First-principles data

NbSe2 [Pa-3] was studied in LDA, where its volume of the unit cell (Z = 4) equals 247.0 Å³.
cubic KBiTi2O6 [No. 225] was studied in r2SCAN, where its volume of the unit cell equals 471.4 Å³ and its number of atoms in the cell equals 40.
Within r2SCAN, hexagonal KZnP [No. 194] is found to have a volume of the unit cell (6 atoms) of 145.0 Å³ and a volume per atom of 24.16 Å³.
Within PET-OMAD-S (machine-learned potential), orthorhombic Mo2RhPt [No. 47] is found to have a volume of the unit cell of 58.20 Å³, a number of atoms in the cell of 4 and a volume per atom of 14.55 Å³.